Simulation summary

CdCl2-type nickel chloride (space group R-3m) by r2SCAN+U+rVV10 → net magnetic moment μ 0.00 Bohr magnetons per atom
Ru2CoSi (space group F-43m) by HSE06 hybrid DFT → net magnetic moment μ 1.20 Bohr magnetons per atom
IrVO5 (space group C2/c) by r2SCAN+U → net magnetic moment μ 0.00 Bohr magnetons per atom
Sr3Cu4Zn4 (space group Immm) by r2SCAN meta-GGA → net magnetic moment μ 0.00 Bohr magnetons per atom